When GaPtSr2 in R3m is calculated with r2SCAN+rVV10, the width of the energy range where the principal components of Re ε differ in sign is 0.00 eV and the average interband ε₂ between 800 and 2500 nm is 19.
When BiSn2In8 in C2/m is calculated with r²SCAN, the width of the energy range where the principal components of Re ε differ in sign is 0.00 eV and the average interband ε₂ between 800 and 2500 nm is 91.
When Nb4Ta3 in I4/mmm is calculated with r²SCAN, the width of the energy range where the principal components of Re ε differ in sign is 0.00 eV and the average interband ε₂ between 800 and 2500 nm is 8.0.
When PdY in Pnma is calculated with r²SCAN, the width of the energy range where the principal components of Re ε differ in sign is 0.00 eV and the average interband ε₂ between 800 and 2500 nm is 34.
We ran r²SCAN on ZnMg5 in P4/mmm and found that its width of the energy range where the principal components of Re ε differ in sign is 0.00 eV and its average interband ε₂ between 800 and 2500 nm is 58.
We ran r²SCAN on TiHfCSb in P63mc and found that its width of the energy range where the principal components of Re ε differ in sign is 0.00 eV and its average interband ε₂ between 800 and 2500 nm is 31.
When InMg3La4 in R-3m is calculated with r²SCAN, the width of the energy range where the principal components of Re ε differ in sign is 0.00 eV and the average interband ε₂ between 800 and 2500 nm is 32.
When Sc6Ni5Ag in Cmmm is calculated with r²SCAN, the width of the energy range where the principal components of Re ε differ in sign is 0.00 eV and the average interband ε₂ between 800 and 2500 nm is 11.
We ran r²SCAN on CuIrCa4 in C2/c and found that its width of the energy range where the principal components of Re ε differ in sign is 0.00 eV and its average interband ε₂ between 800 and 2500 nm is 35.
We ran r²SCAN on YSc2Ag in Pnma and found that its width of the energy range where the principal components of Re ε differ in sign is 0.00 eV and its average interband ε₂ between 800 and 2500 nm is 37.
We ran r²SCAN on BiZr6Mg in Amm2 and found that its width of the energy range where the principal components of Re ε differ in sign is 0.00 eV and its average interband ε₂ between 800 and 2500 nm is 52.
When Pt2IrMg3 in Cmmm is calculated with r²SCAN, the width of the energy range where the principal components of Re ε differ in sign is 0.00 eV and the average interband ε₂ between 800 and 2500 nm is 41.
We ran r²SCAN on In5Au2Ba in C2/m and found that its width of the energy range where the principal components of Re ε differ in sign is 0.00 eV and its average interband ε₂ between 800 and 2500 nm is 49.
When Sn2Pd4Mg3 in P-3m1 is calculated with r²SCAN, the width of the energy range where the principal components of Re ε differ in sign is 0.00 eV and the average interband ε₂ between 800 and 2500 nm is 23.
When La6P2TeSe3 in C2/m is calculated with r2SCAN+rVV10, the width of the energy range where the principal components of Re ε differ in sign is 0.00 eV and the average interband ε₂ between 800 and 2500 nm is 8.5.
We ran r²SCAN on CaRh4In8 in I4/mmm and found that its width of the energy range where the principal components of Re ε differ in sign is 0.00 eV and its average interband ε₂ between 800 and 2500 nm is 35.
We ran r²SCAN on Sr2Ag3In in Cm and found that its width of the energy range where the principal components of Re ε differ in sign is 0.00 eV and its average interband ε₂ between 800 and 2500 nm is 43.
When HfNi4Si2 in P42/mnm is calculated with r²SCAN, the width of the energy range where the principal components of Re ε differ in sign is 0.00 eV and the average interband ε₂ between 800 and 2500 nm is 46.
We ran r²SCAN on Ni3Ge in Pmmn and found that its width of the energy range where the principal components of Re ε differ in sign is 0.00 eV and its average interband ε₂ between 800 and 2500 nm is 39.
When Ni3Ca2Ge in P63/mmc is calculated with r²SCAN, the width of the energy range where the principal components of Re ε differ in sign is 0.00 eV and the average interband ε₂ between 800 and 2500 nm is 36.
When Au2Sc7Te2 in Imm2 is calculated with r²SCAN, the width of the energy range where the principal components of Re ε differ in sign is 0.00 eV and the average interband ε₂ between 800 and 2500 nm is 25.
We ran r²SCAN on SnAg4Sb in P4mm and found that its width of the energy range where the principal components of Re ε differ in sign is 0.00 eV and its average interband ε₂ between 800 and 2500 nm is 39.
When MgCo2Al in P4/mmm is calculated with r²SCAN, the width of the energy range where the principal components of Re ε differ in sign is 0.00 eV and the average interband ε₂ between 800 and 2500 nm is 28.
We ran r2SCAN+rVV10 on LaGa2Bi in P4/mmm and found that its width of the energy range where the principal components of Re ε differ in sign is 0.00 eV and its average interband ε₂ between 800 and 2500 nm is 65.
When PtMgSc in Pnma is calculated with r²SCAN, the width of the energy range where the principal components of Re ε differ in sign is 0.00 eV and the average interband ε₂ between 800 and 2500 nm is 44.
We ran r²SCAN on In4PtY in Cmcm and found that its width of the energy range where the principal components of Re ε differ in sign is 0.00 eV and its average interband ε₂ between 800 and 2500 nm is 41.
We ran r²SCAN on PbRhSr in C2/m and found that its width of the energy range where the principal components of Re ε differ in sign is 0.00 eV and its average interband ε₂ between 800 and 2500 nm is 25.
When Ta2HfSe6 in C2/m is calculated with r2SCAN+rVV10, the width of the energy range where the principal components of Re ε differ in sign is 0.34 eV and the average interband ε₂ between 800 and 2500 nm is 10.
We ran r²SCAN on Sn2IrNi in Pnnm and found that its width of the energy range where the principal components of Re ε differ in sign is 0.00 eV and its average interband ε₂ between 800 and 2500 nm is 32.
We ran r²SCAN on Ga3Ir2Sc2Ge in Cm and found that its width of the energy range where the principal components of Re ε differ in sign is 0.00 eV and its average interband ε₂ between 800 and 2500 nm is 28.
When Ga2AgPt2 in P4/mbm is calculated with r²SCAN, the width of the energy range where the principal components of Re ε differ in sign is 0.00 eV and the average interband ε₂ between 800 and 2500 nm is 24.
We ran r²SCAN on Zn8AuAg4 in Pmm2 and found that its width of the energy range where the principal components of Re ε differ in sign is 0.00 eV and its average interband ε₂ between 800 and 2500 nm is 53.